{"compound": "intermetallic Y3ScRu8", "space_group": "R3m", "method": "r²SCAN", "magnetic moment on the scandium atom [Bohr magnetons]": -0.09}
{"compound": "InGaB2P4", "space_group": "C2", "system": "Amm2 order", "method": "r²SCAN", "theoretical energy gap [eV]": 0.35}
{"compound": "KPuO3Cl", "space_group": "P21/m", "method": "r²SCAN", "convex hull distance ΔE_hull [meV per atom]": 10, "cohesive energy of the solid [eV per atom]": 4.85, "density [g/cc]": 5.06, "formation energy with SOC [eV per atom]": -2.590}
{"compound": "cesium bismuth copper bromide (CsBiCuBr6)", "space_group": "P1", "method": "r²SCAN+rVV10 shifted to the HSE06 gap", "long-wavelength limit of the optical refractive index n_∞": 2.16, "optical dielectric constant": 4.68, "real refractive index (589 nm)": 2.21, "static electronic birefringence": 0.329, "birefringence (λ = 589 nm)": 0.480, "direct-transition absorption onset at α = 1 × 10⁴ cm⁻¹ [eV]": 1.74}
{"compound": "LiH", "space_group": "Fm-3m", "system": "H vacancy", "method": "HSE06", "E(+1/0) - E_VBM [eV]": 2.80, "E_CBM - E(+1/0) [eV]": 1.17, "E(0/−1) - E_VBM [eV]": 3.92, "E_CBM - E(0/−1) [eV]": 0.05}
{"compound": "beta-C2O4Rb2", "system": "conduction electrons", "method": "HSE06 + spin-orbit coupling", "maximum power factor divided by relaxation time at room temperature [×10¹⁰ W/(m K² s)]": 4.7, "maximum power factor divided by relaxation time at 600 K [×10¹⁰ W/(m K² s)]": 12, "maximum power factor divided by relaxation time at 900 K [×10¹⁰ W/(m K² s)]": 18}
{"compound": "4H-CSi", "space_group": "P63mc", "system": "O_C–B_Si pair", "method": "HSE06", "E_b (positive if bound) for (B_Si–O_C)^• from B_Si′ + O_C^•• [eV]": 2.48, "E_b (positive if bound) for (B_Si–O_C)^× from B_Si′ + O_C^• [eV]": 1.72}
{"compound": "Cu2MgSiS4", "space_group": "I-42m", "system": "electrons", "method": "r²SCAN + spin-orbit coupling", "S at carrier concentration 1e+18 cm⁻³ and T = 300 K [μV/K]": -333, "S at carrier concentration 1e+19 cm⁻³ and T = 300 K [μV/K]": -152, "S at carrier concentration 1e+20 cm⁻³ and T = 300 K [μV/K]": -56, "S at carrier concentration 1e+21 cm⁻³ and T = 300 K [μV/K]": -65}
{"compound": "intermetallic MnZn8", "space_group": "I4/mmm", "method": "r²SCAN", "K_0 [GPa]": 91}
{"compound": "chalcopyrite BCuSe2", "space_group": "I-42d", "system": "conduction electrons", "method": "HSE06 + spin-orbit coupling", "S at carrier concentration 1e+18 cm⁻³ and T = 900 K [μV/K]": -587, "S at carrier concentration 1e+19 cm⁻³ and T = 900 K [μV/K]": -393, "S at carrier concentration 1e+20 cm⁻³ and T = 900 K [μV/K]": -225, "S at carrier concentration 1e+21 cm⁻³ and T = 900 K [μV/K]": -105}
{"compound": "molybdenum oxide (MoO3)", "space_group": "Pna21", "system": "holes in the valence band", "method": "r²SCAN + spin-orbit coupling", "S at carrier concentration 1e+18 cm⁻³ and T = 900 K [μV/K]": 879, "S at carrier concentration 1e+19 cm⁻³ and T = 900 K [μV/K]": 681, "S at carrier concentration 1e+20 cm⁻³ and T = 900 K [μV/K]": 482, "S at carrier concentration 1e+21 cm⁻³ and T = 900 K [μV/K]": 283}
{"compound": "cesium samarium thulium selenide (Cs3Sm2TmSe6)", "space_group": "C2/m", "method": "r²SCAN+rVV10 shifted to the HSE06 gap", "remark": "4f levels left out", "direct-transition absorption onset at α = 1 × 10⁴ cm⁻¹ [eV]": 3.24, "theoretical energy difference ΔE (absorption onset minus band gap) [eV]": 0.68, "direct-transition absorption onset at α = 10 × 10⁴ cm⁻¹ [eV]": 3.33, "direct-transition absorption coefficient α(589 nm) [per μm]": 0.00, "η_max of an ideal 0.5 μm thick solar cell (direct transitions only) [%]": 2.1}
{"compound": "CdZnTe2", "space_group": "Cm", "system": "F on Te's site, site 2a at 0.68 0 0.53, in the growth that favours it most", "method": "r²SCAN+rVV10 with HSE06 band edges", "defect formation energy at the valence band maximum (q = +1) [eV]": 0.65, "defect formation energy at the valence band maximum (q = 0) [eV]": 1.98, "defect formation energy at the valence band maximum (q = -1) [eV]": 2.52}
{"compound": "intermetallic Ca2Au", "space_group": "C2/m", "method": "r²SCAN", "daylight transmission at 10 nm thickness [%]": 55, "hyperbolic window width [eV]": 0.00, "average interband ε₂ between 800 and 2500 nm": 32}
{"compound": "baddeleyite (O2Zr)", "system": "F_i–Ga_Zr pair", "method": "HSE06", "remark": "F_i can rearrange into a lower defect", "E_b (positive if bound) for Fermi energy at mid-gap [eV]": 0.18, "E_b (positive if bound) for Fermi energy at the conduction band edge [eV]": 0.18}
{"compound": "vanadium palladium silicide (VPd5Si)", "space_group": "P4/mmm", "system": "on the lattice of TiPd5Si", "method": "LDA+SOC", "theoretical energy gap [eV]": 0.00}
{"compound": "ScHf4Ti", "space_group": "C2", "method": "r²SCAN", "ρλ along the worst axis [×10⁻¹⁶ Ω m²]": 23.8}
{"compound": "(110)-oriented As2GeO7 surface", "space_group": "P-1", "system": "outermost layer half a plane of O, subsurface As, from the bulk band edges", "method": "HSE06", "surface electron affinity (EA) [eV]": 6.07}
{"compound": "P2PdS3Sc6", "space_group": "C2/m", "method": "r²SCAN", "stiffness coefficient c11 [GPa]": 200, "stiffness coefficient c12 [GPa]": 44.5, "stiffness coefficient c13 [GPa]": 51.9, "stiffness coefficient c22 [GPa]": 175, "stiffness coefficient c23 [GPa]": 80.6, "stiffness coefficient c33 [GPa]": 168}
{"compound": "Be2Mg2Se3Te", "space_group": "R3m", "system": "+1% uniaxial strain along [1-100]", "method": "r²SCAN", "lowest ω_opt(Γ) (< 0 if imaginary) [1/cm]": 29.20, "mean electronic dielectric constant ε_∞": 5.229, "isotropically averaged refractive index n(λ → ∞)": 2.287}
{"compound": "Na3Pu2SnS6", "space_group": "C2/m", "method": "r²SCAN", "Fermi-level DOS including spin-orbit effects [per eV per atom]": 0.46}
{"compound": "bismuth molybdenum oxide (Bi10Mo3O24)", "space_group": "C2", "system": "Cl_O center, site 4c at 0.18 0.14 0.84", "method": "r²SCAN with HSE06 band edges", "remark": "further charges may be stable", "300 K emission peak width (FWHM) for capture of a VBM hole by the 0 charge state [eV]": 0.59}
{"compound": "sodium ytterbium cadmium antimonide (Na2YbCdSb2)", "space_group": "Pmc21", "system": "conduction electrons", "method": "HSE06 + spin-orbit coupling", "S at carrier concentration 1e+18 cm⁻³ and T = 300 K [μV/K]": -439, "S at carrier concentration 1e+19 cm⁻³ and T = 300 K [μV/K]": -256, "S at carrier concentration 1e+20 cm⁻³ and T = 300 K [μV/K]": -105, "S at carrier concentration 1e+21 cm⁻³ and T = 300 K [μV/K]": -40}
{"compound": "strontium rhodium iridium oxide (Sr2RhIrO6)", "space_group": "C2/m", "method": "HSE06", "theoretical E_g (direct) [eV]": 1.07}
{"compound": "ScInGa2N4", "space_group": "P3m1", "method": "WC", "E_form [eV per atom]": -0.83}
{"compound": "thallium dysprosium thulium selenide (Tl3DyTm2Se6)", "space_group": "C2/m", "method": "r²SCAN+rVV10 shifted to the HSE06 gap", "remark": "4f levels left out", "theoretical energy difference ΔE (absorption onset minus band gap) [eV]": 1.34, "direct-transition absorption onset at α = 10 × 10⁴ cm⁻¹ [eV]": 3.41, "direct-transition absorption coefficient α(589 nm) [per μm]": 0.00, "η_max of an ideal 0.5 μm thick solar cell (direct transitions only) [%]": 3.0}
{"compound": "silver aluminum gallium sulfide (Ag2AlGaS4)", "space_group": "I-42m", "method": "evGW0@r²SCAN", "theoretical energy gap [eV]": 2.49}
{"compound": "Al2Au2InNiTi3", "space_group": "Amm2", "system": "on the lattice of Ti3Ir2NiInAl2", "method": "HSE06", "theoretical energy gap [eV]": 0.00}
{"compound": "Ba4Zr3O10", "space_group": "I4/mmm", "system": "holes", "method": "r²SCAN + spin-orbit coupling", "S at carrier concentration 1e+18 cm⁻³ and T = 600 K [μV/K]": 812, "S at carrier concentration 1e+19 cm⁻³ and T = 600 K [μV/K]": 614, "S at carrier concentration 1e+20 cm⁻³ and T = 600 K [μV/K]": 415, "S at carrier concentration 1e+21 cm⁻³ and T = 600 K [μV/K]": 218}
{"compound": "Cd2Mg3ZnS6", "space_group": "P1", "method": "HSE06", "remark": "without LO-TO splitting", "highest phonon wavenumber at q = 0 (without LO–TO splitting) [1/cm]": 355}
{"compound": "lanthanum rhodium germanide (La4RhGe)", "space_group": "C2/c", "method": "r²SCAN", "N_5d(E_F) of La in states/(eV·La atom)": 0.74, "N_4f(E_F) of La in states/(eV·La atom)": 0.081, "N_4d(E_F) of Rh in states/(eV·Rh atom)": 0.21, "N_4s(E_F) of Ge in states/(eV·Ge atom)": 0.028, "N_4p(E_F) of Ge in states/(eV·Ge atom)": 0.25}
{"compound": "Ruddlesden-Popper O4Sr2Zr", "method": "r²SCAN", "E_form [eV per atom]": -3.38}